Calculated properties

We ran DFT (r2SCAN) on PdNiTa in Cmcm and found that its 44 component of the elastic stiffness tensor in Voigt notation is 81.3 GPa, its 55 component of the elastic stiffness tensor in Voigt notation is 78.1 GPa and its 66 component of the elastic stiffness tensor in Voigt notation is 82.6 GPa.
We ran r2SCAN+U on Mn3Rb2O4 in C2/c and found that its 44 component of the elastic stiffness tensor in Voigt notation is 30.9 GPa, its 55 component of the elastic stiffness tensor in Voigt notation is 18.5 GPa, its 66 component of the elastic stiffness tensor in Voigt notation is 27.2 GPa, its 15 component of the elastic stiffness tensor in Voigt notation is -1.2 GPa, its 25 component of the elastic stiffness tensor in Voigt notation is 1.4 GPa and its 35 component of the elastic stiffness tensor in Voigt notation is 3.1 GPa.